1. Ga2 O12 Te2 Zn3 in C2: r2SCAN meta-GGA unit cell volume 447.3 Å³, number of formula units Z 2
2. In1 Sb6 Sc1 Y4 in Cm: MACE-MPA-0 (machine-learned potential) volume of the unit cell 856.8 Å³, number of formula units Z 2
3. K1 Na1 Si2 Tl2 in P4mm: r2SCAN meta-GGA cell volume 169.1 Å³, number of atoms in the cell 6, volume per atom 28.19 Å³
4. Al1 Pb1 Re1 in I4mm: r2SCAN meta-GGA unit cell volume 105.7 Å³, number of atoms in the cell 6, volume per atom 17.61 Å³